First-principles data

Q: What does r2SCAN+rVV10 give for Sr6RhBi2 [P21/c]?
A: The theoretical band gap is 0.00 eV.

Task: estimate the r2SCAN+U result for Rb3FeO3 [C2/m].
Answer: magnetic moment 0.00 μB/atom